crystal & space group & theory & volume of the unit cell [Å³] & number of formula units Z \\
\hline
TiNbN$_{2}$ & P4/mmm & PBEsol & 40.15 & 1 \\